We ran HSE on the (100) surface of 6H-perovskite Ba3CaSb2O9 (terminated by a half-occupied layer of O, with a half-occupied layer of O and O beneath, from the bulk band edges) and found that its VBM depth below vacuum is 6.99 eV.
We ran r²SCAN on the (110) surface of MgCdGe2P4 [I-4] (ending in P over CdGe, from the bulk band edges) and found that its VBM depth below vacuum is 5.60 eV.
When the (001) surface of KFePtO4 [P-1] is calculated with r²SCAN+U, the VBM depth below vacuum is 2.03 eV.
When the (01-1) surface of BiZrO4 [P-1] (ending in O over O and O, from the bulk band edges) is calculated with HSE, the VBM depth below vacuum is 6.68 eV.
When the (010) surface of Ca3VN3 [Cmcm] (ending in 3 Ca over 3 N, from the bulk band edges) is calculated with HSE, the VBM depth below vacuum is 2.72 eV.
We ran r²SCAN on the (10-11) surface of sodium lutetium sulfide [R-3m] (terminated by a half-occupied layer of Na, with S beneath, from the bulk band edges) and found that its VBM depth below vacuum is 5.29 eV.
When the (111) surface of Ca2SnS4 [Pbam] is calculated with r²SCAN+rVV10, the VBM depth below vacuum is 5.64 eV.
We ran r²SCAN+rVV10 on the (10-10) surface of wurtzite beryllium telluride and found that its VBM depth below vacuum is 5.40 eV.